Crystal  Space group  System  Theory  Result
orthorhombic BaPtSr  Pnma, #62  non-spin-polarized  r²SCAN  cell volume per atom 38.1 Å^3/atom
monoclinic BaCl$_{4}$Pb  P2$_{1}$/m, #11  -  r²SCAN+rVV10  net magnetization 0.00 μ_B/atom
tetragonal C$_{4}$HfTa$_{3}$  I4/mmm, #139  -  r²SCAN  wavenumber of the lowest-lying optical phonon at the Brillouin zone centre (negative if imaginary) 104.0 cm-1
trigonal Cu$_{2}$MgTe$_{2}$  P$\bar{3}$m1, #164  -  r²SCAN  density 6.19 g/cm³; energy above the convex hull of competing phases 113 meV/atom; cohesive energy 3.16 eV atom⁻¹